Simulation summary

hybrid DFT (HSE06) gives Ba2NiN2 (I4/mmm) a calculated least direct gap of 1.91 eV. PET-MAD-S 1.6+D3(BJ) (machine-learned potential) gives Cu2CdSiSe4 (I-42m) (remark: without LO-TO splitting) a top optical phonon of 404 cm-1. DFT (r2SCAN) predicts that copper tin germanide (Cu4SnGe) (Cmcm) has an electrons per atom (filled shells, Ge 4s) of 1.6, a band centre from the Fermi level (filled shells, Ge 4s) of -8.94 eV, an electrons per atom (filled shells, Ge 4p) of 3.3 and a band centre from the Fermi level (filled shells, Ge 4p) of -4.04 eV. DFT (r2SCAN) predicts that Ir2(SO4)3 (R-3) has a bulk over shear modulus of 1.96, a longitudinal sound speed of 5.03 km/s, a transverse sound speed of 2.77 km/s, a mean sound speed of 3.09 km/s, a Debye temperature of 396 K and a minimum lattice thermal conductivity of 1.1 W/(m K). r2SCAN+rVV10 gives AgMg2AlSe4 (I-42m) a vibrational free energy (50 K) of 33 meV/atom, a vibrational free energy (100 K) of 28 meV/atom, a vibrational free energy (200 K) of 7 meV/atom, a vibrational free energy (298 K) of -24 meV/atom, a vibrational free energy (600 K) of -162 meV/atom and a vibrational free energy (1000 K) of -404 meV/atom. PET-OMat-S (machine-learned potential) gives SiGe (R-3m) (+3% (11-20) biaxial strain, out-of-plane dimension fixed) a lowest optical phonon at the zone centre (negative if imaginary) of 56.55 cm⁻¹. r2SCAN+rVV10 with dielectric-dependent hybrid r2SCAN band edges gives I-42d MgSiAs2(001) on F-43m ZnSe(100), fit 2 (remark: not checked against measurements) a valence offset (film less substrate) of 0.51 eV and a conduction offset (film less substrate) of -0.26 eV. r2SCAN+rVV10 gives aluminum selenide (Al3Se) (R-3m) a calculated band gap of 0.0 eV. r2SCAN+rVV10 predicts that amorphous tantalum titanium zirconium oxide (Ta0.39Ti0.33Zr0.28O2.195) (remark: a learned potential made the glass) has a mean Born charge (O) of -2.56 e, a mean Born charge (Ta) of 6.25 e, a mean Born charge (Ti) of 4.99 e and a mean Born charge (Zr) of 5.58 e. r2SCAN+rVV10 predicts that TeSe (P1) has a bulk over shear modulus of 1.64, a longitudinal sound speed of 2.70 km/s, a transverse sound speed of 1.56 km/s, a mean sound speed of 1.74 km/s, a Debye temperature of 166 K and a minimum lattice thermal conductivity of 0.33 W/(m K). rev-vdW-DF2 gives ZrSn2S6 (P-3m1) an elastic constant C33 of 32.07 GPa, an elastic constant C44 of 10.35 GPa, a Poisson's ratio (Hill average) of 0.232 and a hole mass (harmonic mean over directions) of 0.816 m_e. DFT (r2SCAN) gives a copper atom occupying a nickel lattice site in manganese nickel nitride (MnNiN2) (I-42d) (1 in every 8 substituted) a lattice constant a of 4.285 Å, a lattice constant c of 8.446 Å, a mean distance from the doped site to its 4 nearest neighbours of 1.966 Å and a change in volume per atom of 0.618 %.